At the DFT (r2SCAN) level, tetragonal BaPr₂In₂O₇ (barium praseodymium indium oxide) [#136] shows a ⟨q_Bader⟩(Ba) of 1.57 e, a ⟨q_Bader⟩(Pr) of 2.18 e, a ⟨q_Bader⟩(In) of 1.93 e and a ⟨q_Bader⟩(O) of -1.40 e.
At the DFT (r2SCAN) level, Ni_Cu in orthorhombic Rh-Cu-Al compound Rh₃CuAl₄ [#47] (1/4 substitution) shows a cell length a of 2.956 Å, a cell parameter along the b axis of 4.208 Å, a lattice constant c of 8.432 Å, a mean dopant–neighbour distance over the 8 closest atoms of 2.546 Å and a relative variation of the volume per atom of -0.508 %.
According to r²SCAN+rVV10, a film of Co(110) [Fm3̄m] on Bi₁₂SiO₂₀(110) [I23] has a shortest nearest-neighbour distance across the interface of 1.86 Å and an interface dipole Δ of 0.36 eV.
At the r²SCAN+rVV10 level, R-3 ScCl3(0001) on F-43m GaSb(110) shows an ideal work of separation (W_sep) of 0.155 J m⁻², a shortest nearest-neighbour distance across the interface of 3.66 Å and an interface dipole Δ of 0.00502 eV.
At the HSE06 + spin-orbit coupling level, Mg2Ga2Se5 [P-3m1] shows an intrinsic Seebeck coefficient at 900 K with DOS scattering of -700 uV/K.
At the PBEsol+D3(BJ) level, orthorhombic AgBC₄P₂N₂ [#35] shows a harmonic mean of the directional hole effective masses of 1.820 m_e.
According to r²SCAN+rVV10, orthorhombic RaMgF₄ (radium magnesium fluoride) [#63] has a net magnetic moment μ of 0.00 μB/atom.
According to DFT (r2SCAN), kappa-phase Re₄Zr₉B has an electronic density of states at the Fermi level N(E_F) of 0.67 per eV per atom.
At the r²SCAN with HSE06 band edges level, Cl_O in monoclinic BaMoO₆Se [#14] (site multiplicity 4, Wyckoff letter e, coordinates 0.49 0.15 0.33) (remark: further charges may be stable) shows an emission FWHM at 300 K for hole capture in charge state -1 of 0.58 eV.
According to r²SCAN+rVV10, trigonal TlAgTcBr₆ (thallium silver technetium bromide) [#149] has an abs(C_Q) for Tc of 0.682 MHz, a Tc NQR frequency ν_NQR (highest line) of 0.112 MHz, a main component V_zz of the EFG tensor at Br of 31.1 ×10²¹ V/m², a η of the EFG at Br of 0.40, an abs(C_Q) for Br of 232 MHz and a Br NQR frequency ν_NQR (highest line) of 119 MHz.
According to hybrid DFT (HSE06), a (0 1 1) slab of orthorhombic LiTbO₂ (lithium terbium oxide) [#62] (O termination above Li, from the bulk band edges) (remark: 4f levels left out) has a surface ionization potential of 6.41 eV.
According to DFT (r2SCAN), rhombohedral KTiS₂ (potassium titanium sulfide) [#166] has a Ti 3d partial density of states at the Fermi level per eV per Ti atom of 0.97 and a S 3p partial density of states at the Fermi level per eV per S atom of 0.078.
At the BEEF-vdW level, orthorhombic Ca-Mg-Co compound Ca₂MgCo₂ [#71] (keeping the Ca₂MgRh₂ lattice) shows a density of states N(E) averaged over approximately E_F ± 0.2 eV of 0.999 states/eV per atom, a spin polarisation of the electronic states near the Fermi level of -55.21 % and a largest on-site spin moment of 1.161 μ_B.
According to hybrid DFT (HSE06), monoclinic NbKO₂F₂ [#11] has a computed band gap E_g of 4.28 eV.
At the r²SCAN+U level, monoclinic NiP₂O₇ [#4] shows a net magnetic moment μ of 0.00 μB/atom.
According to DFT (r2SCAN), monoclinic Mg-In-Sn compound Mg₂In₃Sn₄ [#12] has a colour parameter L* of 89, an a* of 0.00, a b* coordinate in CIELAB colour space of -1 and a CIELAB chroma C* of 1.
At the DFT (r2SCAN) level, tetragonal Sr₂Mg₄SnGe₃ (strontium magnesium tin germanide) [#115] shows a N(E_F) with SOC of 0.17 per eV per atom.
At the DFT (r2SCAN) level, a (213̄0) slab of hexagonal Tb₂CTe [#194] shows an E_surf of 0.89 J m⁻².
According to r²SCAN+rVV10, orthorhombic C₁₃H₁₂S₂ [#18] has a main component V_zz of the EFG tensor at S of -23.4 ×10²¹ V/m², a η of the EFG at S of 0.75, an abs(C_Q) for S of 39.3 MHz and a S NQR frequency ν_NQR (highest line) of 21.4 MHz.
At the r²SCAN+rVV10 level, monoclinic CsRb₂PaS₄ (cesium rubidium protactinium sulfide) [#12] shows an electron mass parallel to the b-axis of 2.6 m_e.
At the DFT (r2SCAN) level, Pb5Zr3Ti2O15 [Cmm2] shows an occupation n_6s per Pb atom of 1.8, a DOS-weighted average of E − E_VBM over occupied Pb 6s states of -5.69 eV, an occupation n_6p per Pb atom of 0.9, a DOS-weighted average of E − E_VBM over occupied Pb 6p states of -3.20 eV, an occupation n_4d per Zr atom of 1.8 and a DOS-weighted average of E − E_VBM over occupied Zr 4d states of -3.43 eV.
At the r²SCAN+rVV10 level, I41md TaAs(103) on Fm-3m HgF2(111) (remark: this method failed a lab check: work of separation) shows an ideal work of separation (W_sep) of 1.76 J m⁻².
According to HISS, HfNb6C2N5 [Imm2] (at 16 GPa) has a density of states N(E) averaged over approximately E_F ± 0.4 eV of 0.300 states/eV per atom.
According to DFT (r2SCAN), orthorhombic Y-Zn-In compound Y₃Zn₃In₂ [#63] has an occupation n_4d per Y atom of 2.2, a DOS-weighted average of E − E_F over occupied Y 4d states of -1.65 eV, an occupation n_3d per Zn atom of 9.9, a DOS-weighted average of E − E_F over occupied Zn 3d states of -7.28 eV, an occupation n_5s per In atom of 1.3 and a DOS-weighted average of E − E_F over occupied In 5s states of -5.87 eV.